Calculated properties

Crystal	Case	Method	Longest center-to-vertex distance in the Ge coordination polyhedron [Å]	Strain perpendicular to the (001) plane [%]
TiSi2-type TiGe₂	ε_biax = +0.5% in the (001) plane	r²SCAN	2.933	-0.194